## C10H6N4O4 (Fmmm, orthorhombic)
vdW-DF3-opt1 results
unit cell volume: 882.9 Å³
number of atoms in the cell: 96

## NdPtGe (I41md, tetragonal)
r2SCAN meta-GGA results
unit cell volume (12 atoms): 265.9 Å³

## Ba2CoNi4Ge4 (C2/m, monoclinic)
r2SCAN meta-GGA results
unit cell volume: 425.0 Å³
number of atoms in the cell: 22
volume per atom: 19.32 Å³

## In2Ga3O7 (P21/m, monoclinic)
r2SCAN meta-GGA results
unit cell volume: 571.7 Å³
number of atoms in the cell: 48

## Nb3Te4 (P63/m)
r2SCAN+rVV10 results
unit cell volume (Z = 2): 364.1 Å³
volume per atom: 26.01 Å³

## Hf5TiC6 (C2/m)
r2SCAN meta-GGA results
unit cell volume: 291.1 Å³
number of atoms in the cell: 24
volume per atom: 12.13 Å³

## Ni5AuZn6 (Pmmm)
DFT (PBEsol) results
unit cell volume (12 atoms): 145.7 Å³

## beta-InGaO3
DFT (PBEsol) results
unit cell volume: 247.7 Å³
number of formula units Z: 4
volume per atom: 12.38 Å³

## Ta3TiV2Pt2 (I4mm, tetragonal)
DFT (PBEsol) results
unit cell volume: 249.1 Å³
number of atoms in the cell: 16

## CaRu4B4 (P42/n, tetragonal)
r2SCAN meta-GGA results
unit cell volume: 221.8 Å³
number of formula units Z: 2

## PdCr3Te8 (R-3m, rhombohedral)
r2SCAN+rVV10 results
unit cell volume (hexagonal axes, Z = 3): 957.2 Å³
volume per atom: 26.59 Å³

## Mg5TaN4 (P2/c, monoclinic)
DFT (PBEsol) results
unit cell volume (Z = 2): 254.8 Å³

## NaHF2 (Pnnm, orthorhombic)
AM05 results
unit cell volume: 92.93 Å³
number of atoms in the cell: 8

## Ba4MgTe5 (I4/mmm, tetragonal)
DFT (PBEsol) results
unit cell volume: 783.2 Å³
number of atoms in the cell: 20

## LuZnGe (P63/mmc, hexagonal)
OFR2 results
remark: doubtful: it relaxed to a cell whose proportions differ from the given one's by over 8%
unit cell volume: 111.9 Å³
number of atoms in the cell: 6

## Sc2Co5NiB4 (Cmmm, orthorhombic)
r2SCAN meta-GGA results
unit cell volume: 241.4 Å³
number of formula units Z: 2

## ZrIn2 (I41/amd)
r2SCAN meta-GGA results
unit cell volume (24 atoms): 531.4 Å³

## IrCoAl4 (P4/mmm, tetragonal)
MACE-MPA-0 (machine-learned potential) results
unit cell volume (6 atoms): 95.23 Å³

## Ta2Zn4N (P-6, hexagonal)
DFT (PBEsol) results
unit cell volume (Z = 9): 854.3 Å³

## Al2NP (R3m, rhombohedral)
SCAN results
unit cell volume (hexagonal axes): 179.3 Å³
number of formula units Z: 3

## La2LiZnSi2 (P-6m2)
DFT (PBEsol) results
unit cell volume: 130.5 Å³
number of formula units Z: 1

## GeSi2N4 (P21/m, monoclinic)
GFN1-xTB (tight binding) results
unit cell volume (Z = 2): 165.7 Å³

## cubic perovskite AgMgF3 (Pm-3m)
r2SCAN meta-GGA results
unit cell volume (5 atoms): 59.39 Å³

## Cd2GeO4 (I-42d, tetragonal)
SG4 results
unit cell volume (28 atoms): 403.5 Å³

## C14Cl8S2 (P21/c, monoclinic)
DFT-LDA results
unit cell volume (48 atoms): 762.5 Å³
volume per atom: 15.89 Å³

## Mn3Fe2Si3 (P63/mcm)
r2SCAN meta-GGA results
unit cell volume (Z = 2): 194.7 Å³

## cotunnite-type BaH2
optB86b-vdW results
unit cell volume: 216.0 Å³
number of formula units Z: 4

## Ba24CrZr5O36 (P-1)
r2SCAN meta-GGA results
unit cell volume: 1201 Å³
number of formula units Z: 1

## Au2Na (Fd-3m)
DFT (PBE) results
unit cell volume: 500.5 Å³
number of atoms in the cell: 24

## In2HSe3Cl (Cm, monoclinic)
r2SCAN+rVV10 results
unit cell volume (28 atoms): 763.6 Å³

## AlCu7 (P2/m, monoclinic)
r2SCAN meta-GGA results
unit cell volume (8 atoms): 94.66 Å³

## PdSn5O12 (P2/m)
r2SCAN meta-GGA results
unit cell volume: 213.1 Å³
number of formula units Z: 1